LiMnAs in P4/nmm
functional: MACE-MPA-0 (machine-learned potential)
cell volume: 89.49 Å³
number of atoms in the cell: 6
volume per atom: 14.91 Å³

beta-InSe
functional: PBEsol+D3
cell volume: 232.4 Å³
number of atoms in the cell: 8
volume per atom: 29.05 Å³

AlGa$_3$O$_6$ in No. 11
functional: hybrid DFT (HSE06)
cell volume: 203.8 Å³
number of formula units Z: 2

FeNi in R-3m
functional: DFT (PBEsol)
cell volume (hexagonal axes, 6 atoms): 64.44 Å³